Computed values

Within r2SCAN, Pr₂Co₃OsGe₄ (space group P4̄m2, no. 115) (remark: 4f moments left out) is found to have a largest local moment of 1.14 μB, a saturation magnetization of 0.00 T and a spin polarization ratio at the Fermi energy (absolute value) of 0.00 %.